Calculated properties

r²SCAN run on Ag3ZnGa7 [No. 12] finished: average volume of silver atoms by Bader partitioning = 19.7 Å^3, average volume of zinc atoms by Bader partitioning = 15.8 Å^3, average volume of gallium atoms by Bader partitioning = 18.2 Å^3
HSE06 run on SrMg2Hf2O7 [I4/mmm] finished: computed energy gap = 5.33 eV
r2SCAN+U run on Li2FeO3 [C2/m] finished: shear modulus G = 74 GPa, Young's modulus E = 179 GPa
PBEsol run on YAg4In [F-43m] finished: lowest optical-branch frequency at the BZ center (negative for an imaginary mode) = 32.80 cm^-1